DFT results

r²SCAN gives Na2Au (I4/mcm) a conventional cell volume (Z = 4) of 298.5 Å³.
SevenNet-0 (machine-learned potential) gives Sr2GaNbO6 (Fm-3m) a conventional cell volume (Z = 4) of 512.5 Å³.
r²SCAN gives lanthanum fluoride (Pnma) a conventional cell volume (16 atoms) of 228.8 Å³.
PBE gives iron(III) sulfide (R-3c) a conventional cell volume (hexagonal axes) of 414.3 Å³ and a number of formula units Z of 6.
PBE predicts that Mo3Cu (Pm-3m) has a conventional cell volume of 59.07 Å³, a number of formula units Z of 1 and a volume per atom of 14.77 Å³.
LDA gives ZrNb3Al2C2 (P3m1) a conventional cell volume of 117.6 Å³ and a number of formula units Z of 1.
PBEsol gives SnV3C2Ge2 (Pmm2) a conventional cell volume (8 atoms) of 134.0 Å³.
r²SCAN gives CaPdAgZn (R3m) a conventional cell volume (hexagonal axes, Z = 3) of 248.1 Å³.
r²SCAN+D4 gives AuS2Br (C2221) a conventional cell volume (16 atoms) of 422.6 Å³ and a volume per atom of 26.42 Å³.
TM predicts that CoNiHg2 (P4/mmm) (remark: not the ground state) has a conventional cell volume (Z = 1) of 60.72 Å³.
PBE+D3(BJ) gives indium monosulfide (Fm-3m) a conventional cell volume (Z = 4) of 176.1 Å³.
r²SCAN predicts that TiPtSi2 (Pmmm) has a conventional cell volume (4 atoms) of 56.59 Å³ and a volume per atom of 14.15 Å³.
BEEF-vdW gives Sr2Fe3O5 (Cmmm) a conventional cell volume of 279.2 Å³ and a number of atoms in the cell of 20.
PBEsol+D3(BJ) predicts that SrAg5 (F-43m) has a conventional cell volume (Z = 4) of 456.7 Å³ and a volume per atom of 19.03 Å³.
r²SCAN predicts that SrBeGe2S6 (I4/mcm) has a conventional cell volume of 957.6 Å³ and a number of formula units Z of 4.
r²SCAN predicts that YNi4O8 (R-3m) has a conventional cell volume (hexagonal axes, 39 atoms) of 454.0 Å³ and a volume per atom of 11.64 Å³.
r²SCAN predicts that Tl3Cu6Mg16Al7Se32 (P-42m) has a conventional cell volume of 1621 Å³, a number of atoms in the cell of 64 and a volume per atom of 25.33 Å³.
r²SCAN predicts that Ag8TiSe6 (Pmn21) has a conventional cell volume of 675.0 Å³ and a number of formula units Z of 2.
HSE06 gives MgZn5Se2Te4 (P3m1) a conventional cell volume (12 atoms) of 332.4 Å³ and a volume per atom of 27.70 Å³.
MACE-MPA-0 (machine-learned potential) gives α-tungsten monoboride (I41/amd) a conventional cell volume of 167.5 Å³ and a number of atoms in the cell of 16.
MS2 gives Cs2PtGe2 (P-3m1) a conventional cell volume (5 atoms) of 225.2 Å³ and a volume per atom of 45.04 Å³.
PET-MAD-S 1.6 (machine-learned potential) predicts that TlYGe2N4 (I-4) has a conventional cell volume of 228.1 Å³, a number of formula units Z of 2 and a volume per atom of 14.26 Å³.
HSE06 gives TiTaW4 (Cmmm) a conventional cell volume of 193.6 Å³ and a number of formula units Z of 2.
PBEsol predicts that FeCoNi2 (Pmm2) has a conventional cell volume (Z = 2) of 84.50 Å³ and a volume per atom of 10.56 Å³.